Computed values

At the r2SCANh, of the electrons alone, at long wavelengths level, CuZn2AlTe4 in I-42m, tetragonal shows a birefringence of 0.005 and a refractive index of 2.759.
According to PBEsol, NiAg7 in Fm-3m, cubic has a lowest optical phonon at the zone centre (negative if imaginary) of 58.92 cm⁻¹, an electron-phonon coupling constant λ of 0.091 and an electrons' mean free path at 300 K of 44.47 nm.
At the HSE06 level, the (110) surface of CsSbS2 in P21/c (ending in Cs over S, from the bulk band edges) shows a surface ionization energy of 4.67 eV.
At the r2SCAN + spin-orbit coupling level, conduction-band electrons in high-temperature Ba3Y(BO3)3 shows a Seebeck coefficient at 900 K (doping 1e+18 per cm³) of -752 μV/K, a Seebeck coefficient at 900 K (doping 1e+19 per cm³) of -554 μV/K, a Seebeck coefficient at 900 K (doping 1e+20 per cm³) of -356 μV/K and a Seebeck coefficient at 900 K (doping 1e+21 per cm³) of -163 μV/K.
According to r2SCAN, Zr2CoPtCu2Ga2 in P-4m2, tetragonal has a density of 9.720 g/cm³, a mean distance to the nearest neighbour of 2.666 Å, a lattice constant a of 4.334 Å, a lattice constant c of 6.393 Å and a mean distance from the Ga site to its 14 nearest neighbours of 2.872 Å.
At the r2SCAN level, RhAu3Zn4 in P4/mmm shows an interband ε2 (0.5 eV) of 89, an interband ε2 (0.75 eV) of 55, an interband ε2 (1 eV) of 41, an interband ε2 (1.25 eV) of 29, an interband ε2 (1.5 eV) of 20 and an interband ε2 (2 eV) of 12.
According to r2SCAN+U+rVV10, KSrMn2Br8 in P-3 has a volume of 34.0 Å³ per atom.
According to r2SCAN, La4Au in I4/m has an interband ε2 (0.5 eV) of 78, an interband ε2 (0.75 eV) of 54, an interband ε2 (1 eV) of 41, an interband ε2 (1.25 eV) of 37, an interband ε2 (1.5 eV) of 34 and an interband ε2 (2 eV) of 21.
According to r2SCAN, IrCuZnGa in I-4m2, tetragonal has a calculated band gap of 0.00 eV.
At the PBEsol+SOC level, InSnCu2 in P-6m2, hexagonal (m/n superlattice, m = 1, n = 1) (remark: doubtful: it includes the strain energy of another functional's geometry) shows an energy of formation of -0.03 eV per atom.
According to r2SCAN, B2 LaZn has a mean Bader charge (La) of 1.11 e and a mean Bader charge (Zn) of -1.11 e.
At the PET-OMat-S (machine-learned potential) level, Ti4Co3Cu in Pmmm, orthorhombic ([100]–[010] shear strain: +1.5%) shows a lowest optical phonon at the zone centre (negative if imaginary) of -27.96 cm⁻¹.